According to r²SCAN, AuAgPd6 (C2/m) has a magnetic moment at the Au site of 0.03 μ_B.

According to r²SCAN, InCu2AgF8 (I-4) has a magnetic moment at the Ag site of 0.06 μ_B.

According to r2SCAN+U, NaScPuBr6 (P-31c) has a magnetic moment at the Sc site of 0.26 μ_B and a magnetic moment at the Pu site of 5.30 μ_B.

According to r²SCAN, SrCa3Pu2N6 (C2/m) has a magnetic moment at the Pu site of 2.90 μ_B.

At the r²SCAN level, Ni14MnW (P4/mmm) shows a magnetic moment at the W site of -0.07 μ_B and a magnetic moment at the Mn site of 3.69 μ_B.

According to r²SCAN, Co2Sc2Si (Immm) has a magnetic moment at the Sc site of -0.26 μ_B and a magnetic moment at the Co site of 1.06 μ_B.

At the r2SCAN+rVV10 level, UP2Se6 (P42/m) shows a magnetic moment at the U site of 2.02 μ_B.

At the r²SCAN level, SrIrF6 (R-3) shows a magnetic moment at the Ir site of 0.52 μ_B and a magnetic moment at the F site of 0.04 μ_B.

According to r²SCAN, Rb2AgCl2F2 (I4/mmm) has a magnetic moment at the Ag site of 0.48 μ_B, a magnetic moment at the Cl site of 0.11 μ_B and a magnetic moment at the F site of 0.13 μ_B.

According to r2SCAN+rVV10, AmAl2Br8 (P2/c) has a magnetic moment at the Am site of 6.71 μ_B.

At the r²SCAN level, Na2Cr2US6 (C2/m) shows a magnetic moment at the Cr site of 2.83 μ_B and a magnetic moment at the U site of 1.89 μ_B.

According to r2SCAN+rVV10, Tl3CrPu2Se6 (C2/m) has a magnetic moment at the Cr site of 3.06 μ_B and a magnetic moment at the Pu site of 4.80 μ_B.